a dielectric-dependent hybrid + spin-orbit coupling gives the KNbO₃–Ba₀.₅Ca₀.₅ZrO₃ heterointerface grown on Ba₀.₅Ca₀.₅ZrO₃(001) a VBO (first layer relative to the second layer) of 0.741 eV, a calculated E_g(first layer) of 2.675 eV and a calculated E_g(second layer) of 5.555 eV. HSE06 + spin-orbit coupling gives the Al₀.₁₈₇₅Ga₀.₈₁₂₅N–In₀.₀₆₂₅Ga₀.₉₃₇₅N heterointerface grown on GaN(0001) (remark: this method failed a lab check: barrier for holes) a VBO (first layer relative to the second layer) of -0.224 eV. a dielectric-dependent hybrid + spin-orbit coupling gives the SrHfO₃–BaSnO₃ heterointerface grown on SrHfO₃(001) a VBO (first layer relative to the second layer) of 0.070 eV, a calculated E_g(first layer) of 6.437 eV and a calculated E_g(second layer) of 3.259 eV. HSE06 + spin-orbit coupling predicts that the Si₀.₀₃₁₂₅Ge₀.₉₆₈₇₅–GaAs₀.₇₅Sb₀.₂₅ heterointerface grown on Ge(110) has a VBO (first layer relative to the second layer) of 0.180 eV, a calculated E_g(first layer) of 0.724 eV and a calculated E_g(second layer) of 0.961 eV. a dielectric-dependent hybrid + spin-orbit coupling predicts that PbTiO3/K0.5Na0.5NbO3 on KNbO3(001) has a VBO (first layer relative to the second layer) of 0.998 eV, a calculated E_g(first layer) of 2.359 eV and a calculated E_g(second layer) of 2.953 eV. HSE06 + spin-orbit coupling gives the GaSb–Zn₀.₁₈₇₅Cd₀.₈₁₂₅Se heterointerface grown on GaSb(110) a VBO (first layer relative to the second layer) of 1.48 eV, a calculated E_g(first layer) of 0.593 eV and a calculated E_g(second layer) of 1.40 eV. a dielectric-dependent hybrid + spin-orbit coupling gives the Ba₀.₅Sr₀.₅Sn₀.₅Ti₀.₅O₃–KNbO₃ heterointerface grown on SrTiO₃(001) a VBO (first layer relative to the second layer) of -0.235 eV, a calculated E_g(first layer) of 5.354 eV and a calculated E_g(second layer) of 2.983 eV. HSE06 + spin-orbit coupling gives the In₀.₁₂₅Ga₀.₈₇₅N–Al₀.₀₆₂₅Ga₀.₉₃₇₅N heterointerface grown on GaN(0001) (remark: this method failed a lab check: barrier for holes) a VBO (first layer relative to the second layer) of 0.191 eV.